DFT results

[HSE12] FeCo (Amm2) (remark: doubtful: it relaxed to a cell whose proportions differ from the given one's by over 8%): conventional cell volume (Z = 6) = 153.7 Å³
[r2SCAN+rVV10] PaCl₄F (Cc): conventional cell volume = 683.5 Å³, number of formula units Z = 4, volume per atom = 28.48 Å³
[PBEsol] ZrAgInAl (Pmmm): conventional cell volume = 75.03 Å³, number of formula units Z = 1
[PET-OMat-S (machine-learned potential)] Ta3WCo2 (Fmm2): conventional cell volume = 364.5 Å³, number of formula units Z = 4
[r2SCAN] HfTa₅N₆ (P6̄2m): conventional cell volume (Z = 1) = 138.1 Å³
[r2SCAN] Ba₂Zr₂Fe₂As₄O (I4/mmm): conventional cell volume (22 atoms) = 497.4 Å³
[r2SCAN+rVV10] KPb₁₅Se₁₆ (Im3̄m): conventional cell volume (Z = 2) = 1848 Å³, volume per atom = 28.88 Å³
[PBEsol] LuNi₄Cu₃O₁₂ (Im3̄): conventional cell volume (Z = 2) = 359.8 Å³
[PBEsol] CaZn₂Ge₂ (I4/mmm): conventional cell volume (10 atoms) = 188.5 Å³
[PET-OMat-S (machine-learned potential)] Al₂AsSb (P4̄m2): conventional cell volume = 107.1 Å³, number of formula units Z = 1
[PBE] ZrHfSiGe (Pmmm): conventional cell volume = 74.86 Å³, number of formula units Z = 1, volume per atom = 18.71 Å³
[PBEsol] Y₄HfGe₃O₁₄ (R3̄m): conventional cell volume (hexagonal axes, Z = 3) = 759.2 Å³